crystal & symmetry & functional & La-5d N(E$_F$) per eV per La atom & La-4f N(E$_F$) per eV per La atom & Sb-5s N(E$_F$) per eV per Sb atom & Sb-5p N(E$_F$) per eV per Sb atom & As-4s N(E$_F$) per eV per As atom & As-4p N(E$_F$) per eV per As atom \\
\hline
monoclinic La$_4$Sb$_2$AsSe & P2/m & r2SCAN+rVV10 & 0.42 & 0.064 & 0.001 & 0.078 & 0.002 & 0.064 \\